At the r²SCAN with HSE06 band edges level, Cl on O's site in BaGeO3 [P212121] (site 4a at 0.24 0.62 0.68) shows a zero-phonon line (ZPL) for hole capture at q = -1 of 3.22 eV, a reorganization energy for hole capture by the q = -1 defect of 1.41 eV, a mean energy of the phonons coupled to hole capture by a centre of charge -1 of 45 meV, a classical nonradiative hole-trapping barrier (defect charge -1 before capture) of 0.58 eV, a peak emission energy E$_{em}$ for hole capture at charge -1 (if radiative) of 1.81 eV and an emission linewidth at 300 K for hole capture by the -1 charge state of 0.71 eV. At the r2SCAN meta-GGA level, BaHg [Pm-3m] shows a bare Drude plasma energy of 5.02 eV, a lowest bulk plasmon energy of 3.64 eV, a transparency bandwidth above the plasmon resonance of 0.00 eV, a plasmonic FOM (−Re ε/Im ε) at 633 nm of 0.73, a solar absorptivity of the opaque material of 33 % and a visible transmittance T$_{vis}$ at a film thickness of 10 nm of 39 %. At the HSE06 hybrid DFT level, Hf$_2$(O$_2$)F$_6$ [Cmmm, orthorhombic] shows a calculated VBM–CBM gap of 4.40 eV. At the vdW-DF-C09 level, NaAlSiTe$_4$ [I$\bar{4}$, tetragonal] shows a lowest Γ-point phonon frequency excluding acoustic modes (imaginary reported as negative) of 45.46 cm^-1. At the r2SCAN meta-GGA level, Cd$_2$GeSiP$_4$ [I$\bar{4}$, tetragonal] shows a m$_e$* (DOS) of 0.58 m0, an effective conduction band density of states (300 K) of 1.1e+19 per cm³, an energy separation to the next conduction band of 0.10 eV, a hole mass of 0.45 m0, a DOS effective mass m*$_{DOS}$ (holes) of 0.46 m0 and a N$_v$ at 300 K of 7.8e+18 per cm³. At the r2SCAN meta-GGA level, AlV$_3$O$_9$ [C2/c, monoclinic] shows a mean atomic volume of 14.5 Å^3/atom. In the lab, YMnO3 (Pnma) shows an ordered moment of 3.1 μB (orthorhombic, for Mn, helical magnetic structure, neutron diffraction). In the lab, YMnO3 (hexagonal, P63cm) shows a saturation moment per atom of 0.04 μB (in a saturating field, average per Mn over oxygen-deficient strained film on Al2O3 with coexisting ferromagnetic and antiferromagnetic regions, SQUID magnetometry). According to r²SCAN+U, orthorhombic YMnO3 [Pnma] has a maximum magnetic moment on an individual atom of 3.35 Bohr magnetons, a μ$_{0M}$ of 0.82 T and an energetic preference for ferromagnetism over the lowest-lying alternative ordering of 4 meV per magnetic atom. According to r2SCAN meta-GGA, TiVO$_3$ [R3c, rhombohedral] has a mean atomic volume of 10.2 Å^3/atom.